Calculated properties

MgGeAl₂In₂O₈ (Cm) by SevenNet-0 (machine-learned potential) (remark: doubtful: it relaxed to a cell whose proportions differ from the given one's by over 8%) → unit cell volume (Z = 2) 341.0 Å³, volume per atom 12.18 Å³
inverse trirutile Cr₂TeO₆ by r2SCAN+U → unit cell volume (18 atoms) 187.7 Å³
wurtzite GaAs (P63mc) by GFN1-xTB (tight binding) → unit cell volume 96.31 Å³, number of formula units Z 2
Ba₂SrZr₃O₉ (P4/mmm) by r2SCAN → unit cell volume 220.3 Å³, number of formula units Z 1
LiCrF₄ (I4₁md) by PBE → unit cell volume 262.1 Å³, number of formula units Z 4
SnGeN2 (I-42d) by HSE06+D3 → unit cell volume 221.1 Å³, number of formula units Z 4
ZnPdF₆ (R3̄) by r2SCAN → unit cell volume (hexagonal axes, 24 atoms) 289.9 Å³, volume per atom 12.08 Å³
Pt₂VNiGe₂ (P4̄m2) by r2SCAN (remark: doubtful) → unit cell volume 89.48 Å³, number of atoms in the cell 6